Simulation summary

1. Cd2Mg5O7 (space group R3m, rhombohedral): DFT-PBEsol lowest ω_opt(Γ) (< 0 if imaginary) 33.07 cm^-1